{"compound": "HO–Si(O)–CH2–Si–CN dimers at +1% strain", "method": "DFT (PBE)", "strain and steric energy penalty [eV per dimer]": 0.89, "ionisation energy [eV]": 5.93}
{"compound": "Si–O–Si(NH) dimer terminated by H3CO on the left and OCH3 on the right", "method": "DFT (PBE)", "strain and steric energy penalty [eV per dimer]": 0.71, "ionisation energy [eV]": 3.56}
{"compound": "surface of H3CO–Si–CH2–Si(O)–OH dimers", "method": "DFT (PBE)", "strain and steric energy penalty [eV per dimer]": 0.88, "ionisation energy [eV]": 4.10}
{"compound": "NH-bridged silicon dimer terminated by H3C (left) and OCH3 (right) at a strain of +1%", "method": "DFT (PBE)", "strain and steric energy penalty [eV per dimer]": 0.46, "ionisation energy [eV]": 3.46}
{"compound": "HS–Si–Si(O)(O)–CH3 dimers at −0.5% strain", "method": "DFT (PBE)", "strain and steric energy penalty [eV per dimer]": 0.85, "ionisation energy [eV]": 4.32}
{"compound": "HO-Si-S-Si(NH)-OH dimer structure at a strain of +0.5%", "method": "DFT (PBE)", "strain and steric energy penalty [eV per dimer]": 0.84, "ionisation energy [eV]": 4.63}
{"compound": "F–Si(O)–Si(O)–H dimers at −1% strain", "method": "DFT (PBE)", "strain and steric energy penalty [eV per dimer]": 2.24, "ionisation energy [eV]": 5.80}